| crystal | space group | method | result |
|---|---|---|---|
| Ni<sub>9</sub>Cr<sub>2</sub>V | P4/mmm | r²SCAN+SOC | m<sub>L</sub>(V) with spins along the a direction -0.007 μ_B |
| InGa3NP2As | Pmm2 | HSE03 | calculated bandgap energy 0.4 eV |